Computed values

| Compound | Symmetry | System | Method | Result |
|---|---|---|---|---|
| CaGa4O7 | C2/c | Rh substituting for Ga (site 2 of 2), 1 in 8 | MACE-MPA-0 (machine-learned potential) | substitution energy 5.28 eV |
| Na2CeMgSe4 | P2/m | - | r²SCAN+rVV10 shifted to the HSE06 gap | refractive index at 589 nm (at 31° from c) 2.70; refractive index at 589 nm (along b) 3.35; refractive index at 589 nm (at 12° from a) 3.39 |
| NaDySe2 | R-3m | at 600 K | r²SCAN+rVV10 | median free path (heat carriers) 9.0 nm; median speed (heat carriers) 1.8 km/s; median lifetime (heat carriers) 5.3 ps |
| Cr2RhWO8 | Cmmm, No. 65 | - | r²SCAN+U | nearest neighbours (Cr–O) 1.92 Å; nearest neighbours (W–O) 1.92 Å; nearest neighbours (Rh–O) 1.95 Å |